Computed values

monoclinic Ba<sub>2</sub>LaAsO<sub>6</sub> [#12]
functional: r2SCAN+D3(BJ)-ATM
lowest ω<sub>opt</sub>(Γ) (< 0 if imaginary): 66.42 1/cm
average electronic part of the relative permittivity: 4.194
n<sub>avg</sub> (long-wavelength limit, mean over directions): 2.048